DFT results

crystal; space group; method; result
Pt3PdSe8; R-3m, No. 166; r²SCAN+D3(BJ); ΔE_f -0.40 eV per atom
Ti2CrMn5B2; P4/mbm, No. 127; r²SCAN; "μ_Ti -0.59 Bohr magnetons; μ_Cr -2.06 Bohr magnetons; μ_B -0.18 Bohr magnetons"
Ca3SnF2; Cmcm, No. 63; r²SCAN; "dE_g/dP 30.6 meV/GPa; computed slope of E_g versus the natural logarithm of volume -1.37 eV; computed rate of change of the minimum vertical gap with the natural logarithm of volume -1.37 eV; hydrostatic bulk modulus 44.8 GPa"
Sc2Se3; C2/m, No. 12; r²SCAN; CBM effective mass 0.47 m0